Simulation summary

With r²SCAN, we obtain for MgPd4Sc3 (I4/mmm, No. 139) a shear modulus of 39.4 GPa, an E of 106 GPa, a Poisson ratio (ν) of 0.35, a crystal density of 6.99 g/cc, a bulk modulus −V(∂P/∂V) of 115 GPa and a universal elastic anisotropy index of 0.26.